rhombohedral GaCrV₂O₆ in R3 by r2SCAN+U => vibrational entropy (50 K) 4 J/(mol K), vibrational entropy (100 K) 26 J/(mol K), vibrational entropy (200 K) 92 J/(mol K), vibrational entropy (298 K) 157 J/(mol K), vibrational entropy (600 K) 305 J/(mol K), vibrational entropy (1000 K) 426 J/(mol K)
trigonal SnGe₂Se₃ in P3m1 by r2SCAN+rVV10 => vibrational entropy (50 K) 40.2 J/(mol K), vibrational entropy (100 K) 108.6 J/(mol K), vibrational entropy (200 K) 200.4 J/(mol K), vibrational entropy (298 K) 258.0 J/(mol K), vibrational entropy (600 K) 361.2 J/(mol K), vibrational entropy (1000 K) 437.4 J/(mol K)
Zr2Ni21B6 in Fm-3m by r2SCAN => vibrational entropy (50 K) 29 J/(mol K), vibrational entropy (100 K) 160 J/(mol K), vibrational entropy (200 K) 452 J/(mol K), vibrational entropy (298 K) 684 J/(mol K), vibrational entropy (600 K) 1148 J/(mol K), vibrational entropy (1000 K) 1508 J/(mol K)
orthorhombic BiIn₂Se₄ in Imma by r2SCAN+rVV10 => vibrational entropy (50 K) 65.8 J/(mol K), vibrational entropy (100 K) 147.7 J/(mol K), vibrational entropy (200 K) 255.5 J/(mol K), vibrational entropy (298 K) 322.7 J/(mol K), vibrational entropy (600 K) 443.1 J/(mol K), vibrational entropy (1000 K) 532.0 J/(mol K)
Sr2AuN in Cmcm by r2SCAN => vibrational entropy (50 K) 30.4 J/(mol K), vibrational entropy (100 K) 68.8 J/(mol K), vibrational entropy (200 K) 123.6 J/(mol K), vibrational entropy (298 K) 159.6 J/(mol K), vibrational entropy (600 K) 227.2 J/(mol K), vibrational entropy (1000 K) 277.6 J/(mol K)
orthorhombic Ba₂Co(SeO₃)₂Cl₂ in Pnnm by r2SCAN+U => vibrational entropy (50 K) 42 J/(mol K), vibrational entropy (100 K) 126 J/(mol K), vibrational entropy (200 K) 264 J/(mol K), vibrational entropy (298 K) 364 J/(mol K), vibrational entropy (600 K) 566 J/(mol K), vibrational entropy (1000 K) 725 J/(mol K)
monoclinic iron(II) titanate (FeTiO3) in Cc by r2SCAN+U => vibrational entropy (50 K) 3.0 J/(mol K), vibrational entropy (100 K) 16.5 J/(mol K), vibrational entropy (200 K) 54.5 J/(mol K), vibrational entropy (298 K) 89.0 J/(mol K), vibrational entropy (600 K) 164.5 J/(mol K), vibrational entropy (1000 K) 225.5 J/(mol K) [experiment: FeTiO3 (ilmenite, R-3): standard entropy 108.9 J/(mol K) (298.15 K)]
monoclinic Na₂Ca₃Br₈ in C2/m by r2SCAN+rVV10 => vibrational entropy (50 K) 108 J/(mol K), vibrational entropy (100 K) 248 J/(mol K), vibrational entropy (200 K) 442 J/(mol K), vibrational entropy (298 K) 564 J/(mol K), vibrational entropy (600 K) 786 J/(mol K), vibrational entropy (1000 K) 952 J/(mol K)